First-principles data

monoclinic CeBC [No. 12] by r²SCAN+rVV10 => unit cell volume 170.3 Å³, number of atoms in the cell 12
tetragonal diplatinum silicide (Pt2Si) [No. 139] by optB88-vdW => unit cell volume (6 atoms) 95.40 Å³
hexagonal FeNi6Sn [No. 187] by DFT-r2SCAN => unit cell volume (8 atoms) 94.16 Å³
tetragonal AgCd2InSe4 [No. 112] by r²SCAN+rVV10 => unit cell volume 447.7 Å³, number of atoms in the cell 16
Na3As-type sodium antimonide by PET-MAD-S 1.6 (machine-learned potential) => unit cell volume 232.3 Å³, number of formula units Z 2, volume per atom 29.04 Å³
orthorhombic Ag3Zn2Al [No. 65] by HSE03 => unit cell volume (Z = 2) 193.3 Å³
rhombohedral TiTaCo8Cu2 [No. 160] by EAM (force field) => unit cell volume (hexagonal axes, 36 atoms) 450.2 Å³
orthorhombic Mg4Cr2O7 [No. 64] by PBE+U => unit cell volume (Z = 4) 546.5 Å³
orthorhombic TaWMo [No. 42] by DFT-PBE => unit cell volume (12 atoms) 199.7 Å³
rhombohedral LiSc2Cr3O6(CO3)2 [No. 148] by DFT-r2SCAN => unit cell volume (hexagonal axes) 628.2 Å³, number of atoms in the cell 60, volume per atom 10.47 Å³
tetragonal Ag2AuTlTiS4 [No. 111] by DFT-PBEsol => unit cell volume (Z = 1) 219.2 Å³, volume per atom 24.36 Å³
monoclinic AgMgNiCl6 [No. 15] by r²SCAN+U => unit cell volume (36 atoms) 774.7 Å³
Au2InGa2 [P-3m1] by r²SCAN+rVV10 => unit cell volume 100.9 Å³, number of formula units Z 1
tetragonal Ca2Pd3Sb4 [No. 139] by DFT-r2SCAN => unit cell volume 845.6 Å³, number of atoms in the cell 36
TaSn [P213] by optB88-vdW => unit cell volume (8 atoms) 165.9 Å³
tetragonal MnCdAl2 [No. 139] by MACE-MPA-0 (machine-learned potential) (remark: not the ground state) => unit cell volume 132.8 Å³, number of atoms in the cell 8
orthorhombic ordered In0.5Al0.5P0.5As0.5 [No. 25] by RPBE => unit cell volume (4 atoms) 101.8 Å³
hexagonal vanadium phosphide (VP) [No. 187] by PET-MAD-S 1.6 (machine-learned potential) => unit cell volume 26.42 Å³, number of atoms in the cell 2
cubic MgRhCuIn [No. 216] by DFT-r2SCAN => unit cell volume (16 atoms) 250.4 Å³
monoclinic ordered In0.5Ga0.25Al0.25Sb0.25As0.5P0.25 [No. 8] by SevenNet-l3i5 (machine-learned potential) => unit cell volume 439.6 Å³, number of atoms in the cell 16
BaSr3Ni4Si4 [I4mm] by DFT-r2SCAN => unit cell volume 587.3 Å³, number of atoms in the cell 24
rhombohedral YScAl2N4 [No. 160] by DFT-r2SCAN => unit cell volume (hexagonal axes) 509.4 Å³, number of atoms in the cell 48
tetragonal Cs2NaNbSe4 [No. 121] by DFT-HSE06 => unit cell volume (16 atoms) 578.6 Å³
trigonal Ti2VC2Si [No. 156] by vdW-DF2 => unit cell volume (12 atoms) 146.2 Å³, volume per atom 12.19 Å³
TaNbCo2 [P21/m] by DFT-r2SCAN => unit cell volume 113.1 Å³, number of formula units Z 2
monoclinic ordered Ta0.5Nb0.5Pt [No. 12] by vdW-DF2 => unit cell volume (16 atoms) 283.5 Å³, volume per atom 17.72 Å³
tetragonal VMn2 [No. 139] by DFT-PBEsol => unit cell volume 66.60 Å³, number of formula units Z 2
orthorhombic scandium oxyfluoride (ScOF) [No. 70] by DFT-r2SCAN => unit cell volume 556.8 Å³, number of atoms in the cell 48
cubic SnMoO4 [No. 198] by r²SCAN+U+rVV10 => unit cell volume (24 atoms) 374.2 Å³, volume per atom 15.59 Å³
orthorhombic Pt5Ag [No. 65] by SevenNet-l3i5 (machine-learned potential) => unit cell volume 192.2 Å³, number of formula units Z 2
K2CdF2I2 [P4/mmm] by SevenNet-l3i5+D3(BJ) (machine-learned potential) => unit cell volume (Z = 1) 211.1 Å³
cubic MgTl2ZnF6 [No. 225] by vdW-DF2 => unit cell volume 598.6 Å³, number of formula units Z 4